DFT results

With r2SCAN+rVV10, we obtain for monoclinic Zn2InPN4 (space group Pc) a magnetic moment of 0.00 μB per formula unit.